DFT results

| formula | symmetry | method | remark | ΔE_mix vs. Im3̄m Rb and Im3̄m Na [meV/atom] |
|---|---|---|---|---|
| Na₂Rb | P3̄m1, trigonal | GGA-PBEsol | doubtful: the cell and its end members may not have kept one structure | 45.76 |